DFT (PBE) gives RbNa5O3 (#156) a magnetic moment of 0.00 μB per formula unit. r2SCAN meta-GGA gives Pd5Cu3 (Im-3m) a magnetic moment of 0.00 μB per formula unit. WC gives Fe5Pt4Co (#123) (remark: another spin order may be lower) a magnetic moment of 17.78 μB per formula unit. r2SCAN meta-GGA predicts that Lu2SCl4 (#15) has a magnetic moment of 0.00 μB per formula unit.